PuBr<sub>2</sub>F (P6<sub>3</sub>/mmc, No. 194) by r2SCAN+rVV10 => calculated energy band gap of an isolated layer 0.64 eV, calculated minimum spin-conserving direct band gap of the monolayer 0.65 eV, calculated monolayer bandgap with SOC 0.64 eV
MoO<sub>2</sub>Cl<sub>2</sub> (Pmm2, No. 25) by hybrid DFT (HSE06) => calculated energy band gap of an isolated layer 2.44 eV
MoS2 (R3m) by r2SCAN+rVV10 => calculated energy band gap of an isolated layer 1.74 eV, calculated minimum direct band gap of the monolayer 1.80 eV
TeO<sub>2</sub> (Pbca, No. 61) by hybrid DFT (HSE06) => calculated energy band gap of an isolated layer 3.79 eV
TlWOCl<sub>4</sub> (C2/m, No. 12) by hybrid DFT (HSE06) => calculated energy band gap of an isolated layer 0.98 eV
Bi<sub>2</sub>O<sub>2</sub>(TeO<sub>3</sub>) (Aem2, No. 39) by hybrid DFT (HSE06) => calculated energy band gap of an isolated layer 3.98 eV
Hg<sub>3</sub>(BO<sub>3</sub>)<sub>2</sub> (R-3c, No. 167) by hybrid DFT (HSE06) => calculated energy band gap of an isolated layer 5.30 eV
Cs2LiAlP2 (Ibam) by hybrid DFT (HSE06) (remark: The free layer's ionisation energy lies outside the usual range, so it may be wrong) => calculated energy band gap of an isolated layer 0.56 eV
UZr<sub>2</sub>Se<sub>6</sub> (P-31m, No. 162) by hybrid DFT (HSE06) => calculated energy band gap of an isolated layer 1.80 eV
CrAmO<sub>6</sub> (C2, No. 5) by hybrid DFT (HSE06) => calculated energy band gap of an isolated layer 2.94 eV
VF<sub>4</sub> (I4/mmm, No. 139) by r2SCAN+U+rVV10 => calculated energy band gap of an isolated layer 2.07 eV, calculated minimum direct band gap of the monolayer 2.07 eV
SbBO3 (P-1) by hybrid DFT (HSE06) => calculated energy band gap of an isolated layer 4.85 eV